CdCr2P2O10 [#70]
functional: PBE+U
maximum local spin moment: 2.550 μ_B

YGaN2 [#115]
functional: GGA-PBEsol
ε(0): 13.4

Fe7Co [#10]
functional: MEAM (force field)
lowest zone-centre optic mode frequency (negative when imaginary): 82.14 cm^-1

RbAg3S2 [#12]
functional: r2SCAN+rVV10
shear elastic modulus: 16 GPa
Young's modulus E: 41 GPa

GaAl2BN4 [I-42m]
functional: PET-MAD-S 1.6+D3(BJ) (machine-learned potential)
formation energy per atom: -1.21 eV per atom

RaAg2GeS4 [#121]
functional: r2SCAN meta-GGA
high-frequency dielectric constant ε_∞ (r2SCAN): 5.89

Lu2Cu3Al [#194]
functional: r2SCAN meta-GGA
formation energy per atom: -0.36 eV per atom

Tl2InGaTe4 [#121]
functional: r2SCAN+rVV10
remark: without LO-TO splitting
highest-frequency Γ mode without LO–TO splitting: 208 cm^-1

MnNiAs [Pnma]
functional: r2SCAN meta-GGA
density: 7.26 g/cm^3
formation energy ΔE_cp relative to the most competing phases: 14 meV/atom
E_coh per atom: 3.98 eV per atom
D(E_F): 0.30 per eV per atom

Tl3TaSe6 [P1]
functional: r2SCAN meta-GGA
calculated E_gap: 1.20 eV

ThFe2Ge2 [#139], no spin
functional: r2SCAN meta-GGA
bulk modulus K: 152 GPa

BiScO3 [C2/c]
functional: r2SCAN meta-GGA
density: 7.28 g/cm^3
formation energy ΔE_cp relative to the most competing phases: 25 meV/atom
E_coh per atom: 5.51 eV per atom